DFT results

At the LDA level, rhombohedral Ti2NP [R3m] shows a cell volume (hexagonal axes, Z = 3) of 139.2 Å³ and a volume per atom of 11.60 Å³. According to r2SCAN+D3(BJ), trigonal Hf3S2Te4 [P3m1] has a cell volume V of 249.8 Å³ and a number of formula units Z of 1. At the r2SCAN level, monoclinic Zn2CaRb2Se4 [C2/m] shows a volume of the unit cell of 507.2 Å³ and a number of atoms in the cell of 18. At the PBE level, tetragonal VNiLa2O6 [P4/mmm] shows a volume of the unit cell of 117.5 Å³ and a number of atoms in the cell of 10. At the r2SCAN+rVV10 level, α-beryllium oxide shows a cell volume (Z = 2) of 27.28 Å³. According to PBEsol, orthorhombic IrTaBa2Se6 [Pnnm] has a cell volume V of 500.0 Å³ and a number of atoms in the cell of 20. According to PBE, orthorhombic HfTiO4 [Cmmm] has a conventional cell volume of 140.1 Å³ and a number of formula units Z of 2. At the r2SCAN level, triclinic Au2BaF8 [P-1] shows a conventional cell volume (11 atoms) of 195.2 Å³. At the HSE06+D3 level, rhombohedral TbRbSe2 [R-3m] shows a unit cell volume (hexagonal axes) of 350.3 Å³, a number of formula units Z of 3 and a volume per atom of 29.19 Å³. According to r2SCAN, monoclinic ZrRbCsO3 [C2/c] has a volume of the unit cell (24 atoms) of 515.0 Å³. At the r2SCAN level, tetragonal Ni3Hf4As8 [P-4m2] shows a cell volume V of 250.8 Å³ and a number of formula units Z of 1. According to PBEsol, orthorhombic W2Nb2TaSi10 [Fmmm] has a volume of the conventional unit cell (Z = 4) of 838.4 Å³ and a volume per atom of 13.97 Å³. At the HSE06 level, tetragonal AuCuCa2O4 [P4/mmm] shows a unit cell volume of 110.6 Å³ and a number of atoms in the cell of 8. According to r2SCAN, orthorhombic Pd2NaCs3H4 [Cmcm] has a unit-cell volume (40 atoms) of 960.8 Å³. At the r2SCAN+rVV10 level, PbZr4S8 [R-3m] shows a unit cell volume (hexagonal axes) of 959.4 Å³ and a number of formula units Z of 3. According to r2SCAN, V2Fe [P-3m1] has a cell volume V of 76.50 Å³ and a number of formula units Z of 2. At the r2SCAN+D3(BJ)-ATM level, tetragonal Ag3CaGe [P4mm] shows a cell volume V of 103.7 Å³, a number of atoms in the cell of 5 and a volume per atom of 20.74 Å³. At the PBEsol+D3 level, orthorhombic AlPO4 (aluminium phosphate) [Cmmm] shows a unit cell volume of 97.17 Å³ and a number of atoms in the cell of 12. According to r2SCAN+rVV10, tetragonal LiZnPS4 (lithium zinc thiophosphate) [I-4] has a unit cell volume of 292.3 Å³, a number of atoms in the cell of 14 and a volume per atom of 20.88 Å³. According to r2SCAN+D3(BJ), tungstenite (tungsten disulfide) [P6_3/mmc] has a cell volume (6 atoms) of 107.8 Å³. At the HSE06 level, tetragonal NbTiCN [P4mm] shows a conventional cell volume of 82.15 Å³ and a number of formula units Z of 2. According to PBEsol, orthorhombic Hg4CdSTe4 [Imm2] has a volume of the unit cell of 648.2 Å³, a number of atoms in the cell of 20 and a volume per atom of 32.41 Å³. According to PET-OMat-S (machine-learned potential), monoclinic W2V4RuTiO20 [Pm] has a cell volume (28 atoms) of 459.0 Å³ and a volume per atom of 16.39 Å³. At the PBEsol level, monoclinic CdSO3 (cadmium sulfite) [P2_1/m] shows a cell volume of 125.5 Å³, a number of atoms in the cell of 10 and a volume per atom of 12.55 Å³. At the r2SCAN level, cubic PtTiGe [P-43m] shows a cell volume V of 219.1 Å³ and a number of atoms in the cell of 12. According to LDA, tetragonal ordered Al0.8Ga0.2As [I-4] has a volume of the unit cell of 447.5 Å³ and a number of atoms in the cell of 20. According to r2SCAN+rVV10, cubic Pb4PoTe3 [Pm-3m] has a unit cell volume of 277.4 Å³ and a number of formula units Z of 1. According to GFN1-xTB (tight binding), monoclinic Ti4C3 [C2/m] has a cell volume V of 156.9 Å³ and a number of formula units Z of 2. According to r2SCAN+D3(BJ), trigonal MgO (magnesium oxide) [P3m1] has a cell volume (Z = 6) of 140.5 Å³ and a volume per atom of 11.71 Å³. At the PBEsol+U level, cubic GaY3C [Pm-3m] shows a unit-cell volume of 111.0 Å³, a number of formula units Z of 1 and a volume per atom of 22.20 Å³. At the PBEsol level, tetragonal Hg3BeTe4 [I-42m] shows a volume of the unit cell of 493.6 Å³ and a number of formula units Z of 2. At the PBE level, cubic Al3ScN4 [P-43m] shows a unit cell volume of 92.91 Å³ and a number of formula units Z of 1.